First-principles data

* La-Cu-Zn compound La₃Cu₂Zn₃ (Cmcm): r2SCAN meta-GGA unit cell volume 712.3 Å³, number of atoms in the cell 32
* HfNbS₄ (hafnium niobium sulfide) (P2/m): r2SCAN meta-GGA cell volume V 130.7 Å³, number of atoms in the cell 6
* K2TiBr4I2 (C2/m): r2SCAN meta-GGA unit-cell volume (18 atoms) 628.4 Å³
* Y₁₀Sn₃As₃ (yttrium tin arsenide) (P6̄2m): r2SCAN meta-GGA cell volume (16 atoms) 421.8 Å³
* Mo-Co-Ir compound Mo₄Co₃Ir₃ (P3m1): MACE-MPA-0 (machine-learned potential) unit cell volume 139.4 Å³, number of atoms in the cell 10
* Al₂HfSe₅ (aluminum hafnium selenide) (Cmcm): r2SCAN+rVV10 unit cell volume (Z = 4) 877.4 Å³
* Ca-La-Zn compound CaLa₂Zn₆ (P6/mmm): MACE-MPA-0 (machine-learned potential) volume of the unit cell (Z = 1) 206.9 Å³
* SrB2C2 (I4/mcm): HSE06 hybrid DFT cell volume (20 atoms) 236.7 Å³